First-principles data

Compound, Symmetry, System, Functional, Electronic specific heat coefficient [mJ/(mol K²)]
HfNb4N5, I4/m, "(100) surface, 3.5 Å film", PBEsol+DMFT, 7.62
Ir5Ni, P4/mmm, -2% biaxial strain in the (110) plane, PBEsol+DMFT, 14.328
PtRh2Cd, Cmmm, -, PBEsol+DMFT, 12.164
Pd3Ni, -, "(0001)-oriented slab, t ≈ 9 Å, outermost Pd atoms replaced with Zn", PBEsol+DMFT, 8.544
RhTeS2, C2/m, -, PBEsol+DMFT, 2.764
HfZrRu2P2, P-4m2, -, PBEsol+DMFT, 16.098
TiAg3, P63/mmc, +1% equibiaxial strain in (0001), PBEsol+DMFT, 20.252
Zr2CoIr3In2, C222, +3% equibiaxial strain in (010), PBEsol+DMFT, 26.544